{"compound": "Ga2Lu2PdPt3", "space_group": "P3m1, no. 156", "method": "r2SCAN", "unit-cell volume (Z = 1) [Å³]": 144.0}
{"compound": "SiTcV6", "space_group": "Pm-3, no. 200", "method": "r2SCAN", "volume of the unit cell [Å³]": 105.4, "number of atoms in the cell": 8}
{"compound": "GeSi5", "space_group": "Cm, no. 8", "method": "r2SCAN", "unit cell volume (24 atoms) [Å³]": 528.7}
{"compound": "Ge2HfNb", "space_group": "P4/mmm, no. 123", "method": "r2SCAN", "cell volume [Å³]": 75.54, "number of atoms in the cell": 4}
{"compound": "Cu2Ni6PdSn3", "space_group": "P-3m1, no. 164", "method": "PBEsol", "unit cell volume (12 atoms) [Å³]": 156.9}
{"compound": "KOTl", "space_group": "C2/m, no. 12", "method": "rev-vdW-DF2", "cell volume [Å³]": 280.8, "number of formula units Z": 4, "volume per atom [Å³]": 23.40}
{"compound": "CN3VW3", "space_group": "Pmm2, no. 25", "method": "PET-OMat-S (machine-learned potential)", "unit cell volume (Z = 1) [Å³]": 80.12}
{"compound": "chalcopyrite InGaP2", "space_group": "I-42d", "method": "r2SCAN+rVV10", "volume of the conventional unit cell [Å³]": 361.8, "number of atoms in the cell": 16}
{"compound": "CdMg3S4", "space_group": "Amm2, no. 38", "method": "PET-OMAD-S+D3(BJ) (machine-learned potential)", "unit cell volume [Å³]": 372.7, "number of formula units Z": 2}
{"compound": "Bi3AlMo2O12", "space_group": "C2/c", "method": "r2SCAN", "conventional cell volume (Z = 4) [Å³]": 976.3}
{"compound": "AsI6Li2Tl", "space_group": "R-3, no. 148", "method": "r2SCAN", "conventional cell volume (hexagonal axes) [Å³]": 1142, "number of atoms in the cell": 30}
{"compound": "Hf3S3Sb2", "space_group": "P-62m, no. 189", "method": "MACE-MPA-0 (machine-learned potential)", "cell volume V [Å³]": 179.7, "number of atoms in the cell": 8, "volume per atom [Å³]": 22.46}
{"compound": "AgFrSe3Zr", "space_group": "Cmcm, no. 63", "method": "r2SCAN+rVV10", "unit cell volume (24 atoms) [Å³]": 680.9}
{"compound": "TiV2W", "space_group": "Immm, no. 71", "method": "r2SCAN", "cell volume V (Z = 2) [Å³]": 118.4}
{"compound": "HNaPd", "space_group": "P4/mmm, no. 123", "method": "r2SCAN", "cell volume V (Z = 1) [Å³]": 37.35, "volume per atom [Å³]": 12.45}
{"compound": "KCo2Ga4", "space_group": "I4/mmm", "method": "r2SCAN", "volume of the conventional unit cell [Å³]": 266.7, "number of atoms in the cell": 14}
{"compound": "Ni14SbTi", "space_group": "P4/mmm, no. 123", "method": "r2SCAN", "conventional cell volume [Å³]": 180.3, "number of formula units Z": 1}
{"compound": "CdCu2O4Sn", "space_group": "P312, no. 149", "method": "r2SCAN", "conventional cell volume [Å³]": 332.2, "number of atoms in the cell": 24}
{"compound": "As2O6Ra", "space_group": "P-31m, no. 162", "method": "HSE06", "cell volume V [Å³]": 125.2, "number of atoms in the cell": 9}
{"compound": "Al6As5Sb", "space_group": "P3m1, no. 156", "method": "PET-OMat-S+D3(BJ) (machine-learned potential)", "unit cell volume [Å³]": 285.1, "number of atoms in the cell": 12}
{"compound": "AuIn3", "space_group": "Pmmn, no. 59", "method": "r2SCAN", "volume of the conventional unit cell [Å³]": 189.0, "number of atoms in the cell": 8, "volume per atom [Å³]": 23.62}
{"compound": "CGeSn2", "space_group": "P3m1, no. 156", "method": "PET-OMat-S (machine-learned potential)", "unit cell volume [Å³]": 91.17, "number of formula units Z": 1, "volume per atom [Å³]": 22.79}
{"compound": "H6Li2OS3", "space_group": "Cm, no. 8", "method": "SevenNet-0+D3(BJ) (machine-learned potential)", "volume of the unit cell [Å³]": 328.1, "number of atoms in the cell": 24}
{"compound": "O6Y3Zr", "space_group": "R-3, no. 148", "method": "r2SCAN", "cell volume V (hexagonal axes) [Å³]": 869.4, "number of atoms in the cell": 60}